With DFT-r2SCAN, we obtain for a (0001) slab of Ir<sub>2</sub>InB in P-62m, hexagonal (slab: large) an adsorption energy of H by r2SCAN of -0.54 eV, an adsorption energy of S by r2SCAN of -1.74 eV and an adsorption energy of H less that of S by r2SCAN of 1.20 eV.